Ge3MoO6 in R-3 / PET-OMat, harmonic, on a structure that the potential relaxed and DFT didn't / frequency of the softest zone-centre optic mode with a machine-learning interatomic potential (negative when imaginary) -65 cm^-1 / ML-potential frequency of the top Gamma-point phonon excluding the LO shift 884 cm^-1 / phonon ω_min over cell-doubling q (ML potential, < 0 if imaginary) -63 cm^-1 / largest imaginary phonon frequency from a machine-learning potential (given as negative, 0 if none) -65 cm^-1 / upper limit of the phonon spectrum predicted by an ML potential 897 cm^-1
KPaP2 in R-3m / r2SCAN+rVV10 / m_e* (∥ ab) 6.5 m0 / m_e*[001] 2.6 m0
MgCd2S3 in Imm2, S self-interstitial (S_i), in the growth regime where the defect forms most readily / r2SCAN with HSE06 band edges / defect formation energy E^f for a mid-gap Fermi level 1.53 eV
InRuIrSn in Imm2 / HISS / volume 16 Å³ per atom
ordered In1.5Ga1.5Se4 in R-3m, neutral Ga antisite on the Se site (Ga_Se) (next to 1 Ga and 3 In), 28-atom supercell / revTPSS / density of states N(E) averaged over approximately E_F ± 0.4 eV 0.242 states/eV per atom
GdGa in Cmcm / r2SCAN / ħω_p (intraband, unscreened) 3.41 eV / lowest unscreened intraband plasma energy over electric-field directions 2.75 eV / energy of the lowest plasmon mode 13.16 eV / opaque-surface solar absorptance α_sol 53 % / visible light transmittance of a 10 nm film 36 % / spectral width of the hyperbolic regime 0.00 eV
Mg6VO8 in Fm-3m / r2SCAN+U (remark: the magnetic order is undecided) / largest local moment 0.80 Bohr magnetons / magnetisation μ_0M 0.08 T / ferromagnetic stabilization energy relative to the lowest competing magnetic order 0.0 meV per magnetic atom
Al(110) grown on NdGaO3(001) / r2SCAN+rVV10 / minimum atom–atom distance between film and substrate 1.76 angstrom / dipole-induced potential shift at the interface -0.0198 eV